Computed values

When CsK (No. 221) is calculated with DFT (r2SCAN), the conventional cell volume (2 atoms) is 196.1 Å³.
When ScAuGa (No. 189) is calculated with HSE12s, the conventional cell volume is 164.7 Å³ and the number of formula units Z is 3.
We ran SevenNet-l3i5 (machine-learned potential) on NiCu (Amm2) and found that its conventional cell volume is 134.4 Å³ and its number of atoms in the cell is 12.
When Nb6RhAu (Pm-3) is calculated with SevenNet-l3i5 (machine-learned potential), the conventional cell volume is 141.8 Å³ and the number of atoms in the cell is 8.
We ran PET-OMat-S (machine-learned potential) on Na₅Cl₄Br (No. 166) and found that its conventional cell volume (hexagonal axes, 30 atoms) is 719.1 Å³.
When SnGeO₄ (No. 65) is calculated with DFT (PBE), the conventional cell volume (12 atoms) is 138.0 Å³.
We ran DFT (PBEsol) on CaZn₂PSb (No. 156) and found that its conventional cell volume is 108.0 Å³ and its number of formula units Z is 1.
We ran DFT (PBEsol) on Ti₂Nb₂C₃ (No. 12) and found that its conventional cell volume is 164.8 Å³ and its number of formula units Z is 2.
We ran DFT (PBE) on CsSbSe₂ (No. 14) and found that its conventional cell volume is 612.0 Å³ and its number of atoms in the cell is 16.
When Cs₃FeCl₅ (No. 63) is calculated with r2SCAN+U, the conventional cell volume is 1160 Å³ and the number of formula units Z is 4.
When Cr₂S₃ (No. 12) is calculated with r2SCAN+rVV10, the conventional cell volume is 347.4 Å³, the number of formula units Z is 4 and the volume per atom is 17.37 Å³.
We ran WC on FeH₃ (No. 221) and found that its conventional cell volume (Z = 1) is 17.68 Å³ and its volume per atom is 4.420 Å³.